{"formula": "Sc6AlN7", "sg": "I4/mmm", "xc": "PET-OMAD-S (machine-learned potential)", "volume of the unit cell [Å³]": 302.2, "number of atoms in the cell": 28}
{"formula": "ordered MoS1.5Se0.5", "sg": "Cm", "xc": "r²SCAN+D3(BJ)", "volume of the unit cell [Å³]": 221.6, "number of atoms in the cell": 12}
{"formula": "Pb6SnS3Se4", "sg": "Cm", "xc": "MACE-MPA-0 (machine-learned potential)", "volume of the unit cell (28 atoms) [Å³]": 802.7, "volume per atom [Å³]": 28.67}
{"formula": "WPd2", "sg": "Immm", "xc": "AM05", "volume of the unit cell (6 atoms) [Å³]": 86.60, "volume per atom [Å³]": 14.43}
{"formula": "γ′-TiCo3", "xc": "MACE-MPA-0 (machine-learned potential)", "volume of the unit cell [Å³]": 46.68, "number of atoms in the cell": 4}
{"formula": "TiV3O8", "sg": "Pm", "xc": "MACE-MPA-0 (machine-learned potential)", "volume of the unit cell [Å³]": 203.0, "number of formula units Z": 1, "volume per atom [Å³]": 16.92}
{"formula": "Be2AlGeSiN5", "sg": "Cc", "xc": "HSEsol", "volume of the unit cell [Å³]": 357.2, "number of atoms in the cell": 40}
{"formula": "Sr2SeS2", "sg": "C2/m", "xc": "PBEsol", "volume of the unit cell [Å³]": 262.9, "number of formula units Z": 2}
{"formula": "BaAlBO4", "sg": "R3", "xc": "r2SCAN", "volume of the unit cell (hexagonal axes, 21 atoms) [Å³]": 283.7}
{"formula": "CsSeO4", "sg": "I41/amd", "xc": "PBEsol", "volume of the unit cell (24 atoms) [Å³]": 476.5}
{"formula": "WPt3CuAg", "sg": "I4/mmm", "xc": "PET-OMAD-S (machine-learned potential)", "volume of the unit cell (Z = 4) [Å³]": 353.9}
{"formula": "CoAgAu5", "sg": "R3m", "xc": "PBEsol", "volume of the unit cell (hexagonal axes) [Å³]": 339.2, "number of atoms in the cell": 21, "volume per atom [Å³]": 16.15}
{"formula": "Zn3PbTe4", "sg": "Pm-3m", "xc": "TM", "volume of the unit cell [Å³]": 203.6, "number of formula units Z": 1}
{"formula": "La2ScAlO6", "sg": "P4/mmm", "xc": "CHGNet 0.3.0 (machine-learned potential)", "volume of the unit cell [Å³]": 122.8, "number of atoms in the cell": 10}
{"formula": "Zr2NbN3", "sg": "Immm", "xc": "vdW-DF-C09", "volume of the unit cell (Z = 2) [Å³]": 137.5}
{"formula": "CuAuBiSn2", "sg": "P3m1", "xc": "HSE06", "volume of the unit cell (5 atoms) [Å³]": 118.2, "volume per atom [Å³]": 23.64}
{"formula": "NbRh2Cu", "sg": "Fm-3m", "xc": "optB86b-vdW", "volume of the unit cell (Z = 4) [Å³]": 229.4}
{"formula": "Y2ScGa6", "sg": "P6/mmm", "xc": "HSE06", "volume of the unit cell [Å³]": 182.3, "number of formula units Z": 1, "volume per atom [Å³]": 20.26}
{"formula": "SbInS3", "sg": "P21/m", "xc": "PBEsol", "volume of the unit cell [Å³]": 241.7, "number of atoms in the cell": 10}
{"formula": "Na4Zr4In3N2", "sg": "P3m1", "xc": "r²SCAN+rVV10", "volume of the unit cell [Å³]": 284.3, "number of atoms in the cell": 13}
{"formula": "C8H5FeNO2S", "sg": "P-1", "xc": "r²SCAN+rVV10", "volume of the unit cell (36 atoms) [Å³]": 429.5}
{"formula": "cubic antiperovskite Ca3PbO", "xc": "r²SCAN+rVV10", "volume of the unit cell (Z = 1) [Å³]": 113.1}
{"formula": "CuMoF8", "sg": "P4212", "xc": "r²SCAN+U", "volume of the unit cell [Å³]": 357.2, "number of formula units Z": 2}
{"formula": "wurtzite AlN", "sg": "P63mc", "xc": "PBE+D2", "volume of the unit cell [Å³]": 42.23, "number of formula units Z": 2}
{"formula": "WMo2S4Te2", "sg": "Cm", "xc": "rVV10", "volume of the unit cell [Å³]": 381.9, "number of atoms in the cell": 18}
{"formula": "ScMo2Al4", "sg": "I4/mmm", "xc": "r2SCAN", "volume of the unit cell [Å³]": 231.0, "number of atoms in the cell": 14}
{"formula": "TiTaMoIr", "sg": "F-43m", "xc": "PBEsol", "volume of the unit cell [Å³]": 246.2, "number of atoms in the cell": 16, "volume per atom [Å³]": 15.39}
{"formula": "YCu31O48", "sg": "R3", "xc": "r²SCAN+U", "volume of the unit cell (hexagonal axes, 240 atoms) [Å³]": 2314, "volume per atom [Å³]": 9.640}
{"formula": "Ba2Ag2Se3", "sg": "C2/m", "xc": "r²SCAN+rVV10", "volume of the unit cell [Å³]": 784.8, "number of formula units Z": 4}
{"formula": "K2TiRuO6", "sg": "Fm-3m", "xc": "BLYP", "volume of the unit cell [Å³]": 497.2, "number of formula units Z": 4, "volume per atom [Å³]": 12.43}
{"formula": "Al2PSb", "sg": "R3m", "xc": "MACE-MPA-0 (machine-learned potential)", "volume of the unit cell (hexagonal axes) [Å³]": 296.6, "number of formula units Z": 3, "volume per atom [Å³]": 24.72}
{"formula": "K2CuCl3", "sg": "I4/mmm", "xc": "SCAN", "volume of the unit cell (12 atoms) [Å³]": 309.5, "volume per atom [Å³]": 25.79}